With HSE, we obtain for PrB2O4Cl (No. 2) a high-frequency dielectric constant ε∞ of 3.13, an optical refractive index of 1.77, a birefringence Δn of 0.052, a sub-bandgap reflectance of 0.077 and an electronic polarisability of 10.5 Å³ per formula unit.
With MACE-MPA-0 (machine-learned potential), we obtain for MgPb2S3 (No. 71) a lowest q = 0 optical phonon frequency ν_opt (minus sign if imaginary) of -108.7 cm⁻¹.